With r2SCAN, we obtain for tetragonal BaCa4Si3 [P4/mmm, #123] a density of electronic states at εF of 0.47 per eV per atom.